First-principles data

Compound & Method & Remark & Density ρ [g/cc] & E-modulus [GPa] & Average coordination number of the cations & Bond length (mean) [Å] & per-atom formation energy [eV atom⁻¹] \\
\hline
non-crystalline TaLuAlO$_{x}$ (Ta:Lu:Al = 52:29:19) & r2SCAN+rVV10 & a learned potential made the glass & 7.502 & 101.703 & 5.663 & 2.036 & -3.258 \\